- rhombohedral Al28SiC20 in R3: r²SCAN cell volume (hexagonal axes) 1745 Å³, number of formula units Z 3
- orthorhombic Mo3W in Immm: EAM (force field) cell volume V 126.1 Å³, number of atoms in the cell 8, volume per atom 15.76 Å³
- tetragonal Sc2CaON2 in I4/mmm: r²SCAN conventional cell volume (Z = 2) 146.0 Å³
- orthorhombic NiBaAs in Cmce: r²SCAN volume of the unit cell 584.4 Å³, number of atoms in the cell 24
- orthorhombic W2InN5 in Pnnm: r²SCAN volume of the conventional unit cell 485.8 Å³, number of atoms in the cell 32, volume per atom 15.18 Å³
- monoclinic KVO2(SO4)·3H2O in P21: r²SCAN+rVV10 unit-cell volume 362.9 Å³, number of formula units Z 2
- CaGa2Sn in Pnma: r²SCAN unit-cell volume 377.8 Å³, number of formula units Z 4
- TiCuAuIn in I-4m2: HSE conventional cell volume (Z = 2) 135.2 Å³
- trigonal Ag2KFrTe2 in P-3m1: HSEsol cell volume V 204.8 Å³, number of formula units Z 1
- triclinic Ga3Al2InN6 in P1: GGA-PBEsol cell volume V (Z = 1) 140.0 Å³
- hexagonal Cr7FeCoCd3S16 in P63mc: r²SCAN volume of the conventional unit cell 1060 Å³, number of atoms in the cell 56, volume per atom 18.93 Å³
- rhombohedral Ga8Rh7 in R-3m: r²SCAN unit cell volume (hexagonal axes) 637.6 Å³, number of atoms in the cell 45
- orthorhombic Ga2Al2P3As in Fmm2: MACE-MPA-0 (machine-learned potential) unit cell volume 686.5 Å³, number of atoms in the cell 32, volume per atom 21.45 Å³
- hexagonal Cu2Co5Ru in P-6m2: GGA-PBEsol unit cell volume (8 atoms) 89.51 Å³, volume per atom 11.19 Å³
- orthorhombic PdMoWSi3 in Amm2: GGA-PBEsol unit cell volume 167.3 Å³, number of atoms in the cell 12, volume per atom 13.94 Å³
- rhombohedral HgK4As2 in R-3m: PET-MAD-S 1.6 (machine-learned potential) cell volume V (hexagonal axes) 800.3 Å³, number of formula units Z 3
- tetragonal SnPbK2I6 in P4/mmm: PET-MAD-S 1.6 (machine-learned potential) cell volume 489.1 Å³, number of formula units Z 1
- rhombohedral MgZnFe2Ti2P6O24 in R3: r²SCAN+U cell volume (hexagonal axes) 1299 Å³, number of formula units Z 3
- 1T-hafnium(IV) sulfide in P-3m1: rev-vdW-DF2 unit cell volume 65.88 Å³, number of formula units Z 1
- hexagonal Sn2FeLa6 in P-62m: r²SCAN cell volume 286.1 Å³, number of formula units Z 1
- trigonal Ga2Ag2S3Te in P3m1: DFT-LDA volume of the conventional unit cell 178.1 Å³, number of formula units Z 1
- orthorhombic Ga3In3Sc2 in Pmmm: r²SCAN unit cell volume 159.0 Å³, number of atoms in the cell 8
- CdHgZnSe3 in P3m1: PET-MAD-S 1.6 (machine-learned potential) conventional cell volume (6 atoms) 162.0 Å³
- Pb2HfTiO6 in P4mm: MACE-MPA-0 (machine-learned potential) volume of the unit cell 138.2 Å³, number of formula units Z 1
- monoclinic AlPO4 (aluminium orthophosphate) in P21: r²SCAN volume of the conventional unit cell (Z = 2) 184.0 Å³, volume per atom 15.33 Å³
- hexagonal V2Ti2SiC3 in P63/mmc: r²SCAN volume of the conventional unit cell 171.0 Å³, number of formula units Z 2
- tetragonal ScBaSiF in P4/nmm: DFT-LDA cell volume (Z = 2) 187.3 Å³
- tetragonal MnV7 in I4/mmm: optB88-vdW unit cell volume (Z = 2) 205.0 Å³
- rhombohedral Fe2O3 (diiron trioxide) in R-3c: rigid-ion Morse (force field) cell volume V (hexagonal axes, 30 atoms) 285.1 Å³
- cubic ZrHfCaSrO6 in F-43m: MACE-MPA-0 (machine-learned potential) cell volume (40 atoms) 571.7 Å³
- monoclinic InNaSb in C2/m: r²SCAN conventional cell volume 382.9 Å³, number of formula units Z 4, volume per atom 31.91 Å³
- monoclinic Ga2In2STe5 in Cm: GGA-PBEsol cell volume V 624.5 Å³, number of atoms in the cell 20